DFT results

1. CdHg2SeS2 (#36): r2SCAN+SOC split-off energy Δ_so 0.051 eV, spin-splitting energy ΔE (VB) 0.00 meV, valence-band linear Rashba/Dresselhaus spin-splitting coefficient 0.13 eV Å, CB spin splitting 0.00 meV, spin-splitting coefficient α_CB 0.45 eV Å
2. In2SbGaAlAs5 (Cm), +1.5% uniaxial strain along [001]: SevenNet-0 (machine-learned potential) (remark: without LO-TO splitting) maximum zone-center phonon frequency (no LO-TO splitting) 292 1/cm
3. Pb5SnS4Se2 (P-3m1): r²SCAN lowest q = 0 optical phonon frequency ν_opt (minus sign if imaginary) -49.40 1/cm
4. Ni3CoTi4Si4 (#6): mBEEF (remark: doubtful: it includes the strain energy of another functional's geometry) ΔE_f -0.81 eV atom⁻¹
5. PuNp3K4S8 (#166): r2SCAN+rVV10 shifted to the HSE06 gap ordinary-ray index of refraction at a wavelength of 589 nm 2.53, index of refraction along c at a wavelength of 589 nm 2.25
6. Sc2SbS (Pnma): r²SCAN V/N 22.1 Å³ per atom
7. PtSnTiSe6 (#156): mBEEF (remark: doubtful: so small a gap may close between the k-points) calculated band-gap energy 0.07 eV
8. AuPt4La2Sb3 (#115): r²SCAN imaginary part of the interband dielectric function at 0.5 eV 59, imaginary part of the interband dielectric function at 0.75 eV 34, imaginary part of the interband dielectric function at 1 eV 21, imaginary part of the interband dielectric function at 1.25 eV 19, imaginary part of the interband dielectric function at 1.5 eV 18, imaginary part of the interband dielectric function at 2 eV 17
9. Cu3Ag (C2/m): r²SCAN copper 3d density of states at the Fermi energy per eV per copper atom 0.093, silver 4d density of states at the Fermi energy per eV per silver atom 0.047
10. LiCaCrF6 (P-31c): r2SCAN+U (remark: without LO-TO splitting) maximum zone-center phonon frequency (no LO-TO splitting) 638 1/cm
11. MnCrP2 (#31): r²SCAN magnetic moment 0.74 μB per atom
12. Cu2ZrTe2Se (C2/m): HSE06+SOC intrinsic S at room temperature (DOS scattering model) 844 μV K⁻¹, intrinsic S at T = 600 K (DOS scattering model) 403 μV K⁻¹, intrinsic S at T = 900 K (DOS scattering model) 262 μV K⁻¹
13. TiSrSi3O9 (#188): r²SCAN NLO coefficient d_powder 0.56 pm/V, maximum SHG coefficient d for parallel pump and harmonic polarizations 0.81 pm/V, nonlinear optical Miller delta δ_M 0.061 pm/V
14. Zn3AuCu (#11): r²SCAN hyperbolic window width 0.00 eV, average interband ε₂ between 800 and 2500 nm 41
15. Sn2Cu6Sr (#123): r²SCAN Sr-site V_zz 0.60 ×10²¹ V/m², Sr quadrupolar asymmetry parameter η_Q 0.00, size of the Sr NMR quadrupolar coupling C_Q 4.40 MHz, position of the highest-frequency peak in the strontium NQR spectrum 0.734 MHz, Sn-site V_zz 10.7 ×10²¹ V/m², Sn quadrupolar asymmetry parameter η_Q 0.00
16. B2 AlNi (#221), strained +4.5% in shear between [110] and [001]: HSE lowest q = 0 optical phonon frequency ν_opt (minus sign if imaginary) 262.3 1/cm
17. ThSe2Cl2 (#12), sheet, 1 monolayer: r2SCAN+D3(BJ) average nearest-neighbor distance ⟨d_NN⟩ 2.617 Å, out-of-plane distance between the outermost atoms 4.473 Å, cell parameter a 6.974 Å, unit-cell edge length b 13.31 Å
18. CaSr2BaSe4 (#10): r2SCAN+rVV10 single-axis rms displacement u_rms (Ba, 298 K) 0.093 Å, single-axis rms displacement u_rms (Sr, 298 K) 0.098 Å, single-axis rms displacement u_rms (Ca, 298 K) 0.109 Å, single-axis rms displacement u_rms (Se, 298 K) 0.099 Å
19. ZnLaPO (#129): HSE calculated E_g^dir 1.41 eV; vs experimental value: band gap 1.5 eV (approximate)
20. WCrP2 (Imm2): r2SCAN+SOC magnetocrystalline anisotropy coefficient 1.21 MJ/m³, MAE 0.42 meV per magnetic atom
21. YLiI4 (#11): r2SCAN+D3(BJ) energy difference ΔE with respect to the P2/m ordered configuration 78.05 meV/atom
22. Fe3Ni5 (R-3m), -0.8% biaxial strain in the (0001) plane: GGA-PBEsol out-of-plane strain normal to (0001) 0.409 %
23. chalcopyrite CuAlS2 (I-42d): r²SCAN incompressibility 88 GPa; vs experimental value: bulk modulus 99 GPa (chalcopyrite)
24. BiBa3O (#221): GGA-PBEsol V/N 30.9 Å³ per atom